Simulation summary

Q: What does PBE give for tetragonal Nb₄TaN₅ (niobium tantalum nitride) (I4/mmm)?
A: The volume of the conventional unit cell is 216.7 Å³ and the number of formula units Z is 2.

Q: What does r2SCAN give for trigonal ScAlN₂ (scandium aluminum nitride) (P3m1)?
A: The volume of the conventional unit cell is 49.58 Å³ and the number of formula units Z is 1.

Q: What does r2SCAN give for cubic GeSb (germanium antimonide) (Pm3̄m)?
A: The volume of the conventional unit cell is 45.32 Å³ and the number of formula units Z is 1.

Task: estimate the SevenNet-l3i5 (machine-learned potential) result for Fe2W (P63/mmc).
Answer: volume of the conventional unit cell 146.5 Å³ and number of atoms in the cell 12

Task: estimate the PBEsol result for tetragonal Cs₂SnCl₆ (cesium hexachlorostannate) (I4/mmm).
Answer: volume of the conventional unit cell 550.6 Å³ and number of atoms in the cell 18

Task: estimate the HSE06 result for rhombohedral RbYO₂ (rubidium yttrium oxide) (R3̄m).
Answer: volume of the conventional unit cell (hexagonal axes) 204.6 Å³ and number of atoms in the cell 12

Q: What does r2SCAN give for tetragonal Y₂Pt₂AgPb₂ intermetallic (P4̄m2)?
A: The volume of the conventional unit cell is 159.2 Å³ and the number of formula units Z is 1.

Task: estimate the HSE06 result for monoclinic In₃AsTe₃ (Pm).
Answer: volume of the conventional unit cell (Z = 1) 239.4 Å³